AlWNi2 (Fm-3m, no. 225) was studied in r²SCAN, where its ΔHf equals -0.1 eV per atom. The (101) surface of NbSiSb (P4/nmm) (6.6 Å film) was studied in r²SCAN, where its average nearest-neighbor distance equals 2.669 Å, its extent of the slab's atomic coordinates along the surface normal equals 5.866 Å and its smallest interatomic separation equals 2.473 Å. Within r²SCAN shifted to the HSE06 gap, RbLuO2 (P63/mmc) is found to have a lowest photon energy with direct absorption coefficient α_dir ≥ 1 μm⁻¹ of 5.20 eV, a calculated absorption edge offset above Eg of 0.04 eV, a lowest photon energy with direct absorption coefficient α_dir ≥ 10 μm⁻¹ of 5.65 eV, a coefficient of direct absorption for 589 nm light of 0.00 per μm and an ideal solar cell efficiency for a 0.5 μm thick absorber with direct absorption only of 0.0 %. Within r²SCAN, BaZn2V2O8 (P-3) is found to have an E_above_hull of 1 meV/atom, an energy of cohesion of 5.34 eV per atom and a volumetric mass density of 3.80 g/cm3.